First-principles data

According to DFT-r2SCAN, IrPdGe2 in Pmn2_1, orthorhombic has a shear modulus of 81.4 GPa, a Young's modulus of 211 GPa, a Poisson ratio of 0.29, a density of 11.7 g/cm³, a hydrostatic bulk modulus of 168 GPa and a universal anisotropy index of 0.22.

At the DFT-r2SCAN level, the (110) surface of Rb in Im-3m (ending in Rb over Rb) shows an outer atoms move out from slab middle (Rb) of 0.00 Å.

According to r2SCAN+U+rVV10, Tl23Cu8MoIBr47 in P1, triclinic has a formation energy of -0.73 eV/atom.

At the r2SCAN+U level, MnBO3 in C2/c, monoclinic (remark: without scattering by spins) shows a lattice thermal conductivity along a at 300 K by the Boltzmann equation in r2SCAN+U of 12.37 W/(m K), a lattice thermal conductivity along b at 300 K by the Boltzmann equation in r2SCAN+U of 20.89 W/(m K), a lattice thermal conductivity along c at 300 K by the Boltzmann equation in r2SCAN+U of 8.59 W/(m K), a lattice thermal conductivity in its best direction at 300 K by the Boltzmann equation in r2SCAN+U of 20.89 W/(m K) and a mean lattice thermal conductivity with one isotope of each element at 300 K by the Boltzmann equation in r2SCAN+U of 15.63 W/(m K).

At the DFT-PBEsol level, Ni2GaAl in P4/mmm, tetragonal shows a volume of 11.8 Å³/atom.

At the r2SCAN+U level, Ag4NiTeO6 in P-1 shows an effective density of valence states at 300 K of 2.1e+20 per cm³, a distance to the next valence band of its spin of 0.02 eV and a distance to the valence top of the other spin of 0.12 eV.

At the DFT-PBEsol level, an atomically thin sheet of CdSnSeTe (isotropic in-plane strain of +1%) shows an energy relative to the unstrained cell of 0.724 meV/atom and a mean in-plane stress, positive in tension of 0.445 N/m.

According to DFT-r2SCAN, Hf3NiRu2 in P4/mmm has a mean Bader charge (Hf) of 1.52 e, a mean Bader charge (Ni) of -1.31 e and a mean Bader charge (Ru) of -1.62 e.